Computed values

Na4SnTe4 (#114) / r²SCAN / unit-cell volume (18 atoms) 608.8 Å³
Rh2Si (#62) / r²SCANh / unit-cell volume 155.9 Å³ / number of formula units Z 4
HfTaN2 (#57) / OFR2 / unit-cell volume 176.0 Å³ / number of formula units Z 4
K2TaBiO6 (#123) / GGA-PBEsol / unit-cell volume (10 atoms) 136.5 Å³ / volume per atom 13.65 Å³